First-principles data

* orthorhombic Pt1 Rh1 Sn4 Sr2 (Amm2): r²SCAN states at the Fermi level per eV per atom of its element (Sr 4d) 0.29, states at the Fermi level per eV per atom of its element (Rh 4d) 0.44, states at the Fermi level per eV per atom of its element (Pt 5d) 0.20, states at the Fermi level per eV per atom of its element (Sn 5s) 0.062, states at the Fermi level per eV per atom of its element (Sn 5p) 0.32
* tetragonal Hf4 N3 (I4/mmm): r²SCAN absorption of a small sphere in water (400 to 700 nm) 20 μm²/μm³, absorption of a small sphere in water (700 to 1350 nm) 5.7 μm²/μm³
* hexagonal Ag1 Ra1 Sb1 (P6$_{3}$/mmc): r2SCAN+rVV10 volume 33 Å³ per atom
* AgInSiSe4 (I-4), at 300 K: r2SCAN+rVV10 frequency below which heat is carried in 100 nm grains (50%) 32 cm-1, frequency below which heat is carried in 100 nm grains (90%) 65 cm-1
* orthorhombic I4 K1 Rb3 (Cmmm): PET-OMat-S (machine-learned potential) lowest optical phonon at the zone centre (negative if imaginary) 25.06 cm⁻¹
* ZrMoB2 (Amm2): r²SCAN volume 12 Å³ per atom
* K2Sc2ZrTe6 (C2/m): r2SCAN shifted to the HSE06 gap + SOC refractive index at long wavelengths 2.92, electronic permittivity 8.51, refractive index at 589 nm 3.32, birefringence at long wavelengths 0.558, birefringence at 589 nm 0.589, onset of direct absorption at 1 per μm 1.20 eV
* MgCd2Zn3Te6 (Cm), -2.25% biaxial strain in the (010) plane: r²SCAN lattice constant a 14.57 Å, lattice constant b 4.550 Å, lattice constant c 12.35 Å, density 5.445 g/cm³, mean distance to the nearest neighbour 2.663 Å, shortest distance from Mg to its first shell of neighbours 2.718 Å
* tetragonal Ag1 Ca1 Si3 (I4mm): r²SCAN density of states within about 0.2 eV of the Fermi level 0.202 states/eV per atom, Drude plasma energy (mean over directions) 5.647 eV, Drude plasma energy (in the basal plane) 6.690 eV, resistivity times mean free path, ρλ (mean over directions) 17.70 10⁻¹⁶ Ω m², resistivity times mean free path, ρλ (in the basal plane) 13.06 10⁻¹⁶ Ω m²
* cubic Cu1 Se4 Zn3 (P$\bar{4}$3m): r²SCAN formation energy -0.6 eV per atom
* tetragonal Se1 Ta2 (P4/nmm): r2SCAN+rVV10 vibrational free energy (50 K) 27 meV/atom, vibrational free energy (100 K) 22 meV/atom, vibrational free energy (200 K) 2 meV/atom, vibrational free energy (298 K) -30 meV/atom, vibrational free energy (600 K) -172 meV/atom, vibrational free energy (1000 K) -419 meV/atom
* monoclinic As3 La4 S1 (P2/c): r2SCAN+rVV10 formation energy -2.0 eV per atom
* monoclinic Nb1 O4 Zr1 (C2/m): r²SCAN magnetic moment 0.2 μB per atom
* tetragonal B4 Ca1 Ir4 (P4$_{2}$/nmc): r²SCAN interband ε2 (3 eV) 16, interband ε2 (5 eV) 7.5
* monoclinic C$_{13}$H$_{15}$FN$_{2}$O$_{2}$ (C2/c): r2SCAN+rVV10 mean Bader charge (C) 0.11 e, mean Bader charge (H) 0.31 e, mean Bader charge (O) -1.26 e, mean Bader charge (N) -1.37 e, mean Bader charge (F) -0.82 e
* Na2USnSe4 (P2/m): r2SCAN+rVV10 hole mass (along b) 0.63 m_e, hole mass (at 6° from the normal to the ab plane) 30 m_e